r2SCAN+rVV10 run on BiPt₄Te₈ [R3̄m] finished: enthalpy of formation = -0.28 eV atom⁻¹
r2SCAN run on Cu₃O₂ [R3̄m] finished: enthalpy of formation = -0.49 eV atom⁻¹
SevenNet-0 (machine-learned potential) run on EuTaO4 [C2/c] finished: enthalpy of formation = -2.93 eV atom⁻¹
r2SCAN+rVV10 run on N₂H₄·H₂O [P3₁21] finished: enthalpy of formation = -0.44 eV atom⁻¹
r2SCAN+rVV10 run on Sc₄AsSb₂Bi [P2/m] (remark: doubtful: it includes the strain energy of another functional's geometry) finished: enthalpy of formation = -1.15 eV atom⁻¹
r2SCAN+rVV10 run on MgIn₂Sb₂Te [Cmc2₁] finished: enthalpy of formation = -0.40 eV atom⁻¹
r2SCAN run on Ti₂Rh₂SbAs [P4̄m2] finished: enthalpy of formation = -0.96 eV atom⁻¹
r2SCAN run on Ba₂Y₂S₅ [C2/m] finished: enthalpy of formation = -2.38 eV atom⁻¹
r2SCAN run on Pr5Sn4 [Pnma] finished: enthalpy of formation = -0.89 eV atom⁻¹
r2SCAN run on La₃Mg [I4/mmm] finished: enthalpy of formation = -0.04 eV atom⁻¹
PET-MAD-S 1.6 (machine-learned potential) run on BaLaCu2Sb2 [P-3m1] finished: enthalpy of formation = -0.89 eV atom⁻¹
r2SCAN run on BaAg3Si [I4mm] finished: enthalpy of formation = -0.22 eV atom⁻¹
MACE-MPA-0+D3(BJ) (machine-learned potential) run on BiSbOSe₂ [Cmc2₁] finished: enthalpy of formation = -0.68 eV atom⁻¹
r2SCAN run on Sr₂BiSbV₂O₁₀ [P1] finished: enthalpy of formation = -2.57 eV atom⁻¹
r2SCAN run on LaCu₄Al₆ [P6̄m2] finished: enthalpy of formation = -0.37 eV atom⁻¹
r2SCAN+rVV10 run on MnPtO₄ [C2/m] finished: enthalpy of formation = -1.27 eV atom⁻¹
PBEsol run on Sr₃Fe₂O₄Br₂ [I4/mmm] finished: enthalpy of formation = -2.08 eV atom⁻¹
r2SCAN+U run on In₂VF₆ [P2₁/c] finished: enthalpy of formation = -2.58 eV atom⁻¹
r2SCAN run on Ba2AgSn3 [Fmmm] finished: enthalpy of formation = -0.67 eV atom⁻¹
rVV10 run on γ-cuprous bromide finished: enthalpy of formation = -0.23 eV atom⁻¹; vs measured: formation enthalpy -104.6 kJ/mol (298 K)
r2SCAN+U run on YMnInO₅ [Pbam] finished: enthalpy of formation = -2.58 eV atom⁻¹
MACE-MPA-0 (machine-learned potential) run on TaNi4 [I4/m] finished: enthalpy of formation = -0.27 eV atom⁻¹
r2SCAN run on RbK(O2)3 [C2/m] finished: enthalpy of formation = -0.73 eV atom⁻¹
rev-vdW-DF2 run on Hg₂GeTe₄ [I4̄2m] finished: enthalpy of formation = -0.05 eV atom⁻¹
r2SCAN run on Mg₄SiGeO₈ [P3m1] finished: enthalpy of formation = -2.75 eV atom⁻¹
r2SCAN+U run on LiUO₃ [R3c] finished: enthalpy of formation = -3.17 eV atom⁻¹; vs measured: formation enthalpy -1522.3 kJ/mol (298.15 K)
WC run on MgZrPdZn [F4̄3m] finished: enthalpy of formation = -0.50 eV atom⁻¹
r2SCAN run on K₃LiPu₂O₉ [P3̄m1] finished: enthalpy of formation = -2.30 eV atom⁻¹
r2SCAN run on CsRbK2Sb2O5 [Cm] finished: enthalpy of formation = -1.65 eV atom⁻¹
r2SCAN run on Mg₄Ir₂In₅ [P2/m] finished: enthalpy of formation = -0.22 eV atom⁻¹
r2SCAN run on CsRh3S5 [C2/m] finished: enthalpy of formation = -0.75 eV atom⁻¹
r2SCAN run on NbFe₄Sn [F4̄3m] finished: enthalpy of formation = -0.04 eV atom⁻¹